Computed values

When Hf3FeRh2 in P4/mmm is calculated with DFT (PBEsol), the D(E) averaged from about 0.2 eV below to about 0.2 eV above EF is 0.773 states/eV per atom, the spin polarisation in the vicinity of the Fermi level is 11.93 % and the max. atomic spin moment ms is 0.945 μB. We ran DFT (r2SCAN) on InW4Se8 in F-43m and found that its average electron effective mass is 7.70 m₀. When gamma-palladium dichloride in P2_1/c is calculated with r2SCAN + spin-orbit coupling (remark: The undoped crystal's own electrons and holes change the coefficient by 10 μV/K or more up to 10¹⁸ per cm³ at 600 K and up to 10¹⁹ at 900 K, and the second set's often at heavier doping and lower temperature too. Those values, of which some even have their sign reversed, hang on the gap, and on giving electrons and holes the same relaxation time. r2SCAN usually makes a gap too narrow. HSE06 gives these bands a gap of 2.08 eV), the intrinsic S at T = 600 K (DOS scattering model) is -485 uV/K and the intrinsic S at T = 900 K (DOS scattering model) is -383 uV/K. We ran HSE12s on Cs3KAg4O4 in P1 and found that its calculated bandgap is 2.67 eV. When an As-for-Ge substitution (As_Ge) in ScGeSbO6 in P4_2nm is calculated with DD-RSH-CAM, the trap level Et − Ev (+/−) is 4.10 eV and the trap depth Ec − Et (+/−) is 1.01 eV. When Zr2Co2Cd in P4/mbm is calculated with DFT (r2SCAN), the crystal density is 7.94 g/cc, the signed distance to the hull of all other phases (positive above) is 46 meV/atom, the cohesive energy per atom is 4.59 eV/atom and the DOS at the Fermi level is 0.83 per eV per atom. When C16H22O10Pb2 in P-1 is calculated with r2SCAN shifted to the HSE06 gap + spin-orbit coupling, the refractive index at 589 nm for light polarized at 47° to b is 1.67, the 589 nm refractive index along an indicatrix axis inclined at 25° to a is 1.80 and the index of refraction at 589 nm for light polarized 34° from the c-axis is 1.82. When NdPmO2Se in P3m1 is calculated with DFT (r2SCAN), the effective hole mass parallel to the ab plane is 0.63 m₀ and the c-axis hole mass mh,c is 3.2 m₀.